{"compound": "B1 LaTe", "method": "r2SCAN+rVV10", "surface energy of the lowest termination of the easiest face [J/m²]": 0.58, "work function of the lowest termination of the easiest face [eV]": 3.00}